Simulation summary

amorphous Al0.9Si0.1O1.55 on GaAs
functional: dielectric-dependent PBE0
remark: a learned potential made the glass; this method failed its lab check
calculated E_g (insulator): 7.500 eV

amorphous Zr0.6La0.4O1.8 on 4H-SiC
functional: dielectric-dependent PBE0
remark: a learned potential made the glass
calculated E_g (insulator): 5.532 eV

a-La₀.₆Al₀.₄O₁.₅ gate dielectric on Ge
functional: dielectric-dependent PBE0
remark: a learned potential made the glass; this method failed its lab check
calculated E_g (insulator): 5.968 eV

amorphous Si0.6Mg0.4O1.6 on Si
functional: dielectric-dependent PBE0
remark: a learned potential made the glass; this method failed its lab check
calculated E_g (insulator): 8.004 eV

a-Si₀.₈Hf₀.₂O₂ gate dielectric on ML MoS₂
functional: dielectric-dependent PBE0
remark: a learned potential made the glass; this method failed its lab check
calculated E_g (insulator): 8.956 eV